Calculated properties

C9H6IN (P21/c)
functional: r2SCAN+rVV10
average volume per atom: 11.5 A^3/atom

Li₆Au₅Zn (C2/m, No. 12)
functional: DFT-r2SCAN
average volume per atom: 14.8 A^3/atom

MnInSn (Pmmm)
functional: DFT-HSE06
average volume per atom: 24.5 A^3/atom

In₅N₂PSbAs (Cm, No. 8)
functional: DFT-r2SCAN
average volume per atom: 22.9 A^3/atom